Computed values

Within r2SCAN+rVV10, the TiN(001)–Li₃PO₄(010) interface is found to have an equilibrium interfacial distance d0 of 2.37 Å. the Ni(001)–WO₃(1̄01) interface was studied in r2SCAN+rVV10, where its equilibrium interfacial distance d0 equals 1.46 Å. the RuAl(110)–Mg-terminated KMgF₃(001) interface was studied in r2SCAN+rVV10, where its equilibrium interfacial distance d0 equals 2.62 Å. the La(111)–Hf-terminated SrHfO₃(010) interface was studied in r2SCAN+rVV10, where its equilibrium interfacial distance d0 equals 2.29 Å. Within r2SCAN+rVV10, Co(0001) on YPO4(100) (zircon structure) is found to have an equilibrium interfacial distance d0 of 1.98 Å. the RuAl(110)–tetragonal zirconia-type ZrO₂(001) interface was studied in r2SCAN+rVV10, where its equilibrium interfacial distance d0 equals 1.64 Å. the Zr(0001)–Sc₂O₃(110) interface was studied in r2SCAN+rVV10, where its equilibrium interfacial distance d0 equals 1.32 Å. the Ni(001)–β-gallia-type Ga₂O₃(010) interface was studied in r2SCAN+rVV10, where its equilibrium interfacial distance d0 equals 1.64 Å. Within r2SCAN+rVV10, the Mo(110)–Hf-terminated SrHfO₃(010) interface is found to have an equilibrium interfacial distance d0 of 1.90 Å. Within r2SCAN+rVV10, K(110) on LaOCl(001) (matlockite structure) is found to have an equilibrium interfacial distance d0 of 3.02 Å. the Hf(0001)–BeO(101̄0) interface was studied in r2SCAN+rVV10, where its equilibrium interfacial distance d0 equals 2.23 Å. Within r2SCAN+rVV10, the Cu(001)–Al₂SiO₅(101) interface is found to have an equilibrium interfacial distance d0 of 1.58 Å. the Fe(110)–LaScO₃(100) interface was studied in r2SCAN+rVV10, where its equilibrium interfacial distance d0 equals 1.60 Å. the Cd(0001)–Mo₂C(101) interface was studied in r2SCAN+rVV10, where its equilibrium interfacial distance d0 equals 1.98 Å. Pb(001) on CaMoO4(112) (scheelite structure) was studied in r2SCAN+rVV10, where its equilibrium interfacial distance d0 equals 1.93 Å. Within r2SCAN+rVV10, the Co(0001)–corundum-type In₂O₃(011̄2) interface is found to have an equilibrium interfacial distance d0 of 1.43 Å. the Pt(111)–baddeleyite-type ZrO₂(1̄11) interface was studied in r2SCAN+rVV10, where its equilibrium interfacial distance d0 equals 1.64 Å. the Re(0001)–YTaO₄(1̄11) interface was studied in r2SCAN+rVV10, where its equilibrium interfacial distance d0 equals 1.69 Å. Re(0001) on YVO4(100) (zircon structure) was studied in r2SCAN+rVV10, where its equilibrium interfacial distance d0 equals 1.91 Å. the Rh(111)–KBr(001) interface was studied in r2SCAN+rVV10, where its equilibrium interfacial distance d0 equals 2.83 Å. Within r2SCAN+rVV10, the Ir(001)–brookite-type TiO₂(001) interface is found to have an equilibrium interfacial distance d0 of 1.81 Å. Within r2SCAN+rVV10, the TaN(100)/ML InSe junction (remark: the sheet didn't stay whole) is found to have a monolayer–substrate separation of 2.60 Å and a work function Φ of the contact of 3.13 eV. the Ir(001)–Sr-terminated SrZrO₃(010) interface was studied in r2SCAN+rVV10, where its equilibrium interfacial distance d0 equals 2.27 Å. Within r2SCAN+rVV10, Ni(001) on PbWO4(001) (scheelite structure) is found to have an equilibrium interfacial distance d0 of 1.55 Å.